DFT results

At the r²SCAN level, Sc5RuCu4 in P4/mmm shows an energy above hull of 2 meV/atom, a cohesive energy of 4.56 eV/atom, a states at Fermi level of 0.65 per eV per atom, an unenhanced Sommerfeld coefficient of 15.3 mJ/(mol K²) and a density of 5.72 g/cm³. At the r²SCAN level, tetragonal Nd2MgNi2 in P4/mbm shows an energy above hull of 13 meV/atom, a states at Fermi level of 0.69 per eV per atom, an unenhanced Sommerfeld coefficient of 8.05 mJ/(mol K²) and a density of 6.59 g/cm³. At the r²SCAN level, monoclinic Zn2Sn2As3N in C2 shows an energy above hull of 92 meV/atom, a cohesive energy of 2.98 eV/atom, a states at Fermi level of 0.002 per eV per atom, an unenhanced Sommerfeld coefficient of 0.040 mJ/(mol K²), a density of 5.81 g/cm³ and a formation energy with spin-orbit coupling of -0.125 eV/atom. According to r²SCAN, monoclinic ScPt2 in C2/m has an energy above hull of 38 meV/atom, a cohesive energy of 6.31 eV/atom, a states at Fermi level of 0.43 per eV per atom, an unenhanced Sommerfeld coefficient of 3.06 mJ/(mol K²), a density of 14.66 g/cm³ and a formation energy with spin-orbit coupling of -1.144 eV/atom. According to r²SCAN, tetragonal BaMgPtGe2 in I-4m2 has an energy above hull of 87 meV/atom, a cohesive energy of 4.10 eV/atom, a states at Fermi level of 0.35 per eV per atom, an unenhanced Sommerfeld coefficient of 4.15 mJ/(mol K²), a density of 7.52 g/cm³ and a formation energy with spin-orbit coupling of -0.647 eV/atom. According to r²SCAN, orthorhombic Cu6Zn5Si in Cmmm has an energy above hull of 35 meV/atom, a cohesive energy of 3.02 eV/atom, a states at Fermi level of 0.20 per eV per atom, an unenhanced Sommerfeld coefficient of 5.6 mJ/(mol K²) and a density of 8.24 g/cm³. According to r²SCAN, trigonal Ca2Ag6In in P-3m1 has an energy above hull of 30 meV/atom, a cohesive energy of 2.88 eV/atom, a states at Fermi level of 0.40 per eV per atom, an unenhanced Sommerfeld coefficient of 8.46 mJ/(mol K²) and a density of 7.17 g/cm³. At the r²SCAN level, tetragonal MoPd6Zn in P4/mmm shows an energy above hull of 10 meV/atom, a cohesive energy of 4.19 eV/atom, a states at Fermi level of 0.36 per eV per atom, an unenhanced Sommerfeld coefficient of 6.80 mJ/(mol K²) and a density of 11.3 g/cm³. At the r²SCAN level, LaY2Rh3 in P-3m1 shows an energy above hull of 77 meV/atom, a cohesive energy of 5.53 eV/atom, a states at Fermi level of 0.53 per eV per atom, an unenhanced Sommerfeld coefficient of 7.56 mJ/(mol K²) and a density of 8.25 g/cm³. According to r²SCAN, orthorhombic CrAu8In2 in Immm has an energy above hull of 43 meV/atom, a cohesive energy of 3.34 eV/atom, a states at Fermi level of 0.33 per eV per atom, an unenhanced Sommerfeld coefficient of 8.5 mJ/(mol K²), a density of 15.1 g/cm³ and a formation energy with spin-orbit coupling of -0.097 eV/atom. At the r²SCAN level, trigonal VCrGeC in P-3m1 shows an energy above hull of 18 meV/atom, a cohesive energy of 5.21 eV/atom, a states at Fermi level of 0.51 per eV per atom, an unenhanced Sommerfeld coefficient of 4.84 mJ/(mol K²) and a density of 6.55 g/cm³. According to r²SCAN, CuV2Se4 in Pm has an energy above hull of 50 meV/atom, a cohesive energy of 4.11 eV/atom, a states at Fermi level of 0.45 per eV per atom, an unenhanced Sommerfeld coefficient of 7.42 mJ/(mol K²) and a density of 5.65 g/cm³.